First-principles data

* KLiBeTe2 (potassium lithium beryllium telluride) (P3m1): LDA+U unit cell volume (5 atoms) 125.4 Å³